Calculated properties

Within DFT-r2SCAN, zinc hydroxide fluoride (No. 62) is found to have an energy above the convex hull of 25 meV per atom, an energy of cohesion of 3.67 eV atom⁻¹ and a ρ of 4.51 g/cm^3. Within r2SCAN+rVV10, NaAcTe2 (R-3m) is found to have an energy above the convex hull of 0.0 meV per atom, an energy of cohesion of 4.15 eV atom⁻¹, a ρ of 5.78 g/cm^3 and a SOC-corrected formation energy of -1.644 eV atom⁻¹. Rb2YPuO6 (No. 225) was studied in DFT-r2SCAN, where its energy above the convex hull equals 0.0 meV per atom, its energy of cohesion equals 5.30 eV atom⁻¹, its ρ equals 6.33 g/cm^3 and its SOC-corrected formation energy equals -2.777 eV atom⁻¹. Within r2SCAN+rVV10, C7H7BrO2 (P21) is found to have an energy above the convex hull of 265 meV per atom, an energy of cohesion of 4.77 eV atom⁻¹ and a ρ of 1.95 g/cm^3. GeSbCl (No. 10) was studied in r2SCAN+rVV10, where its energy above the convex hull equals 64 meV per atom, its energy of cohesion equals 3.15 eV atom⁻¹, its ρ equals 4.24 g/cm^3 and its SOC-corrected formation energy equals -0.423 eV atom⁻¹. Within DFT-r2SCAN, BaFe4P12 (Im-3) is found to have an energy above the convex hull of 83 meV per atom, an energy of cohesion of 4.04 eV atom⁻¹ and a ρ of 4.97 g/cm^3. K3Gd3P4S16 (No. 15) was studied in r2SCAN+rVV10, where its energy above the convex hull equals 0.0 meV per atom, its energy of cohesion equals 4.30 eV atom⁻¹ and its ρ equals 3.04 g/cm^3. Within DFT-r2SCAN, NaLiCuH3 (P21/m) is found to have an energy above the convex hull of 65 meV per atom, an energy of cohesion of 2.46 eV atom⁻¹ and a ρ of 2.34 g/cm^3. Tl2MnAuBr6 (No. 1) was studied in r2SCAN+U+rVV10, where its energy above the convex hull equals 92 meV per atom, its ρ equals 6.40 g/cm^3 and its SOC-corrected formation energy equals -0.707 eV atom⁻¹. Within r2SCAN+U+rVV10, Rb2MoI2Cl4 (I4/mmm) is found to have an energy above the convex hull of 84 meV per atom, a ρ of 3.77 g/cm^3 and a SOC-corrected formation energy of -1.424 eV atom⁻¹. Cs2CrS3 (No. 64) was studied in r2SCAN+rVV10, where its energy above the convex hull equals 61 meV per atom, its energy of cohesion equals 3.59 eV atom⁻¹ and its ρ equals 3.52 g/cm^3. Within r2SCAN+rVV10, C14H18Cl2N2O2 (No. 2) is found to have an energy above the convex hull of 186 meV per atom, an energy of cohesion of 4.67 eV atom⁻¹ and a ρ of 1.48 g/cm^3. Within r2SCAN+rVV10, Li2PdBr6 (No. 162) is found to have an energy above the convex hull of 0.0 meV per atom, an energy of cohesion of 2.79 eV atom⁻¹ and a ρ of 4.38 g/cm^3. In2SBr (No. 12) was studied in r2SCAN+rVV10, where its energy above the convex hull equals 47 meV per atom, its energy of cohesion equals 3.14 eV atom⁻¹ and its ρ equals 4.82 g/cm^3. Li5CrBr2Cl6 (No. 65) was studied in r2SCAN+U, where its energy above the convex hull equals 12 meV per atom and its ρ equals 2.72 g/cm^3. K2(H3PO4)(SeO4) (No. 7) was studied in DFT-r2SCAN, where its energy above the convex hull equals 0.0 meV per atom, its energy of cohesion equals 4.10 eV atom⁻¹ and its ρ equals 2.65 g/cm^3.